DFT results

| Formula | Space group | System | Theory | Result |
|---|---|---|---|---|
| CuPt-ordered Ga$_{0.5}$Al$_{0.5}$As | - | As 3d XPS peak, reference: arsenic, in space group 166 | r2SCAN | binding energy from the valence band top 40.19 eV; binding energy shift -1.51 eV; initial state part of the shift -1.95 eV; screening part of the shift 0.44 eV |
| CaC2 | P-1 | - | optB86b-vdW | electron effective mass 0.44 electron masses |